Ca5Pb3Zr8O24 (#26) / Boltzmann equation in r2SCAN / share of the lattice thermal conductivity that is tunnelling between modes in r2SCAN at 300 K 64 % / mean width of the phonons, as a share of their frequency, in r2SCAN at 300 K 5.5 % / mean lattice thermal conductivity at 300 K by the Boltzmann equation in r2SCAN 1.35 W/(m K)
Mg4Rh2PdAg (#166) / r²SCAN / bulk modulus 108 GPa